Computed values

With r²SCAN, we obtain for BiMg₂ScO₆ [R3] an elastic constant (C11) of 277 GPa, an elastic constant (C12) of 111 GPa, an elastic constant (C13) of 91.2 GPa, an elastic constant (C33) of 243 GPa, an elastic constant (C44) of 89.4 GPa and an elastic constant (C14) of 2.7 GPa.